Computed values

r²SCAN run on sørensenite (Na4Be2SnSi6O18·2H2O) finished: Si 3p orbital occupancy per atom = 0.9, occupied Si 3p band centre relative to the VBM = -4.38 eV, O 2p orbital occupancy per atom = 5.2, occupied O 2p band centre relative to the VBM = -2.64 eV
r²SCAN run on PbPd2Pa2S6 in P-1 finished: Pb 6s orbital occupancy per atom = 1.9, occupied Pb 6s band centre relative to the VBM = -7.17 eV, Pb 6p orbital occupancy per atom = 1.5, Pd 4d orbital occupancy per atom = 9.2, occupied Pd 4d band centre relative to the VBM = -1.99 eV, Pa 6d orbital occupancy per atom = 2.7
r²SCAN+rVV10 run on C2H12F6N2Si in Pnnm finished: N 2p orbital occupancy per atom = 4.1, occupied N 2p band centre relative to the VBM = -5.15 eV, H 1s orbital occupancy per atom = 0.6, occupied H 1s band centre relative to the VBM = -4.35 eV, Si 3p orbital occupancy per atom = 0.6, occupied Si 3p band centre relative to the VBM = -3.84 eV
r²SCAN run on La3PdSi3 in Imm2 finished: La 5d orbital occupancy per atom = 2.1, centroid of the occupied La 5d PDOS (EF = 0) = -2.07 eV, La 4f orbital occupancy per atom = 0.2, centroid of the occupied La 4f PDOS (EF = 0) = -1.60 eV, Pd 4d orbital occupancy per atom = 9.2, centroid of the occupied Pd 4d PDOS (EF = 0) = -3.64 eV
r²SCAN run on Ti3GaC in P2/m finished: Ti 3d orbital occupancy per atom = 2.8, centroid of the occupied Ti 3d PDOS (EF = 0) = -2.02 eV, Ga 4s orbital occupancy per atom = 1.2, centroid of the occupied Ga 4s PDOS (EF = 0) = -6.61 eV, Ga 4p orbital occupancy per atom = 2.6, centroid of the occupied Ga 4p PDOS (EF = 0) = -2.46 eV
r²SCAN run on CsRbAl2F8 in R-3 finished: F 2p orbital occupancy per atom = 5.7, occupied F 2p band centre relative to the VBM = -1.07 eV
r²SCAN run on La3MgCo in Pm-3m finished: La 5d orbital occupancy per atom = 2.4, centroid of the occupied La 5d PDOS (EF = 0) = -1.52 eV, La 4f orbital occupancy per atom = 0.2, centroid of the occupied La 4f PDOS (EF = 0) = -1.36 eV, Co 3d orbital occupancy per atom = 7.9, centroid of the occupied Co 3d PDOS (EF = 0) = -2.18 eV
r²SCAN run on Ca3Ni6Zn2 in Im-3m finished: Ni 3d orbital occupancy per atom = 9.0, centroid of the occupied Ni 3d PDOS (EF = 0) = -1.34 eV, Zn 3d orbital occupancy per atom = 10, centroid of the occupied Zn 3d PDOS (EF = 0) = -7.06 eV
r²SCAN+U run on InCr2F6 in C2 finished: In 5s orbital occupancy per atom = 1.9, occupied In 5s band centre relative to the VBM = -2.31 eV, In 5p orbital occupancy per atom = 0.4, occupied In 5p band centre relative to the VBM = -5.82 eV, Cr 3d orbital occupancy per atom = 4.1, occupied Cr 3d band centre relative to the VBM = -2.95 eV
r²SCAN run on Pd3ZnIn3 in R-3m finished: In 5p orbital occupancy per atom = 2.2, centroid of the occupied In 5p PDOS (EF = 0) = -3.56 eV
r²SCAN+U run on CaTi4O8 in C2/m finished: Ti 3d orbital occupancy per atom = 2.0, occupied Ti 3d band centre relative to the VBM = -4.87 eV, O 2p orbital occupancy per atom = 5.0, occupied O 2p band centre relative to the VBM = -5.04 eV
r²SCAN run on La3Ni7Si4 in C2/m finished: Si 3p orbital occupancy per atom = 3.1, centroid of the occupied Si 3p PDOS (EF = 0) = -3.50 eV
r²SCAN+rVV10 run on Ba2MgAg3Sb4 in P-4m2 finished: Ba 5p orbital occupancy per atom = 6.0, centroid of the occupied Ba 5p PDOS (EF = 0) = -14.17 eV, Ag 4d orbital occupancy per atom = 9.8, centroid of the occupied Ag 4d PDOS (EF = 0) = -5.19 eV, Sb 5s orbital occupancy per atom = 1.8, centroid of the occupied Sb 5s PDOS (EF = 0) = -9.52 eV
r²SCAN+rVV10 run on RaBrCl in Pnma finished: Br 4p orbital occupancy per atom = 5.8, occupied Br 4p band centre relative to the VBM = -0.82 eV, Cl 3p orbital occupancy per atom = 5.8, occupied Cl 3p band centre relative to the VBM = -1.46 eV
r²SCAN+U run on α-FeSO4 in Cmcm finished: Fe 3d orbital occupancy per atom = 6.2, occupied Fe 3d band centre relative to the VBM = -3.26 eV, S 3p orbital occupancy per atom = 1.2, occupied S 3p band centre relative to the VBM = -7.77 eV, O 2p orbital occupancy per atom = 5.0, occupied O 2p band centre relative to the VBM = -4.56 eV
r²SCAN run on La3Ga8Al3 in Immm finished: La 5d orbital occupancy per atom = 2.3, centroid of the occupied La 5d PDOS (EF = 0) = -2.67 eV, La 4f orbital occupancy per atom = 0.2, centroid of the occupied La 4f PDOS (EF = 0) = -1.67 eV, Ga 4s orbital occupancy per atom = 1.0, centroid of the occupied Ga 4s PDOS (EF = 0) = -6.78 eV
r²SCAN run on ScTi2NbN4 in P2/m finished: Sc 3d orbital occupancy per atom = 1.6, centroid of the occupied Sc 3d PDOS (EF = 0) = -4.43 eV, Ti 3d orbital occupancy per atom = 2.4, centroid of the occupied Ti 3d PDOS (EF = 0) = -4.03 eV, Nb 4d orbital occupancy per atom = 3.4, centroid of the occupied Nb 4d PDOS (EF = 0) = -4.29 eV
r²SCAN run on GdCuOTe in P4/nmm finished: Gd 5d orbital occupancy per atom = 1.4, occupied Gd 5d band centre relative to the VBM = -4.69 eV, Gd 4f orbital occupancy per atom = 7.1, occupied Gd 4f band centre relative to the VBM = -5.28 eV, Cu 3d orbital occupancy per atom = 9.8, occupied Cu 3d band centre relative to the VBM = -2.53 eV
r²SCAN+U run on CoSbF5 in C2/c finished: Co 3d orbital occupancy per atom = 7.1, occupied Co 3d band centre relative to the VBM = -2.22 eV, Sb 5s orbital occupancy per atom = 1.7, occupied Sb 5s band centre relative to the VBM = -5.86 eV, Sb 5p orbital occupancy per atom = 1.1, occupied Sb 5p band centre relative to the VBM = -4.72 eV
r²SCAN run on Cr6RuIr5 in Immm finished: Cr 3d orbital occupancy per atom = 5.0, centroid of the occupied Cr 3d PDOS (EF = 0) = -2.03 eV, Ru 4d orbital occupancy per atom = 7.3, centroid of the occupied Ru 4d PDOS (EF = 0) = -2.61 eV, Ir 5d orbital occupancy per atom = 7.9, centroid of the occupied Ir 5d PDOS (EF = 0) = -3.28 eV
r²SCAN run on Y2AuIn in Fm-3m finished: Y 4d orbital occupancy per atom = 2.0, centroid of the occupied Y 4d PDOS (EF = 0) = -2.39 eV, Au 5d orbital occupancy per atom = 9.6, centroid of the occupied Au 5d PDOS (EF = 0) = -4.81 eV, In 5s orbital occupancy per atom = 1.2, centroid of the occupied In 5s PDOS (EF = 0) = -5.88 eV
r²SCAN run on Ca2MnGe2 in C2/m finished: Mn 3d orbital occupancy per atom = 5.5, centroid of the occupied Mn 3d PDOS (EF = 0) = -3.55 eV, Ge 4s orbital occupancy per atom = 1.6, centroid of the occupied Ge 4s PDOS (EF = 0) = -8.70 eV, Ge 4p orbital occupancy per atom = 3.8, centroid of the occupied Ge 4p PDOS (EF = 0) = -2.49 eV
r²SCAN run on Zr3Zn4Ga2 in C2/m finished: Ga 4p orbital occupancy per atom = 3.0, centroid of the occupied Ga 4p PDOS (EF = 0) = -2.74 eV
r²SCAN+U+rVV10 run on NaFe2I2Br6 in P-1 finished: Fe 3d orbital occupancy per atom = 6.0, occupied Fe 3d band centre relative to the VBM = -5.72 eV, I 5p orbital occupancy per atom = 5.1, occupied I 5p band centre relative to the VBM = -1.75 eV, Br 4p orbital occupancy per atom = 5.5, occupied Br 4p band centre relative to the VBM = -1.75 eV